Simulation summary

NiIr₃ in P4/mmm | r²SCAN | cell volume V (Z = 1): 53.28 Å³
GaAlAsSb in Pmm2 | GGA-PBEsol | unit-cell volume: 102.7 Å³ | number of formula units Z: 1 | volume per atom: 25.68 Å³
RbLaS₂ in R3̄m | PBEsol+D3 | volume of the conventional unit cell (hexagonal axes): 355.6 Å³ | number of formula units Z: 3
In₂O₃ in P6₃/mmc | MACE-MPA-0 (machine-learned potential) | volume of the conventional unit cell: 139.8 Å³ | number of atoms in the cell: 10
KNbTe₂ in P31m | r²SCAN+rVV10 | cell volume V (Z = 3): 350.6 Å³ | volume per atom: 29.22 Å³
K2HgGeO4 in I-4 | r²SCAN | unit cell volume (16 atoms): 267.7 Å³
SrSnO₂ in P4mm | GGA-PBE (remark: doubtful: it relaxed to a cell whose proportions differ from the given one's by over 8%) | cell volume: 74.94 Å³ | number of formula units Z: 1
Sc₆ZnGeN₈ in P4̄2m | r²SCAN | unit cell volume (16 atoms): 219.4 Å³
Y₂S₂Se in P3̄m1 | PET-OMat-S+D3(BJ) (machine-learned potential) | cell volume V (5 atoms): 160.4 Å³ | volume per atom: 32.09 Å³
FrK2AgAu2P2 in C2/m | GGA-PBEsol | volume of the conventional unit cell (Z = 2): 434.9 Å³ | volume per atom: 27.18 Å³
HfSnBi in P4/nmm | r²SCAN+rVV10 | conventional cell volume (Z = 2): 146.1 Å³ | volume per atom: 24.35 Å³
Ca₁₅Eu(O₂)₁₆ in I4/mmm | PBE0 | cell volume: 1180 Å³ | number of formula units Z: 2
GeSb₂S₄ in R3m | rVV10 | volume of the conventional unit cell (hexagonal axes): 509.3 Å³ | number of atoms in the cell: 21
Zr₂Pd₂Al in C2/c | r²SCAN | unit cell volume: 361.6 Å³ | number of atoms in the cell: 20 | volume per atom: 18.08 Å³
ErPaO₄ in P4/mmm | r²SCAN | unit cell volume (Z = 1): 75.72 Å³
double perovskite La₂MnTiO₆ | r²SCAN+U | volume of the conventional unit cell (20 atoms): 255.8 Å³ | volume per atom: 12.79 Å³